Q: What does LDA give for Mn3Pt intermetallic (space group P-4m2)?
A: The total magnetic moment is 0.00 μB per formula unit.

Q: What does LAK give for lanthanum manganese aluminum oxide (La2MnAlO6) (space group P4/mmm) (remark: other calculations of this phase find no net moment)?
A: The total magnetic moment is 4.0 μB per formula unit.

Task: estimate the LDA result for strontium tin ruthenium oxide (Sr2SnRuO6) (space group I4/m) (remark: another spin order may be lower).
Answer: total magnetic moment 2.0 μB per formula unit

Q: What does HSE give for thorium vanadium oxide (ThVO4) (space group I41/amd)?
A: The total magnetic moment is 0.00 μB per formula unit.